{"compound": "trigonal GdLa2O3", "space_group": "P-3m1", "method": "r²SCAN", "ΔE_f [eV/atom]": -3.04}
{"compound": "monoclinic ordered CdAl1.5Ga0.5Te4", "space_group": "C2", "method": "LAK", "remark": "doubtful: it includes the strain energy of another functional's geometry", "ΔE_f [eV/atom]": -0.53}
{"compound": "cubic F2Sr", "method": "r2SCAN+rVV10", "ΔE_f [eV/atom]": -4.28, "measured": "formation enthalpy -1216.3 kJ/mol (298 K)"}
{"compound": "tetragonal AgRuV2", "space_group": "P4/mmm", "method": "r²SCAN", "ΔE_f [eV/atom]": -0.10}
{"compound": "monoclinic K2Pa2Se6U", "space_group": "C2/m", "method": "r2SCAN+rVV10", "ΔE_f [eV/atom]": -1.59}
{"compound": "tetragonal CaPb2S3", "space_group": "I4/mmm", "method": "GGA-PBEsol", "ΔE_f [eV/atom]": -1.09}
{"compound": "rhombohedral Ag3Pt5", "space_group": "R-3m", "method": "r²SCAN", "ΔE_f [eV/atom]": -0.05}
{"compound": "tetragonal NaO6ScSn2", "space_group": "P4/mmm", "method": "SevenNet-l3i5+D3(BJ) (machine-learned potential)", "ΔE_f [eV/atom]": -1.87}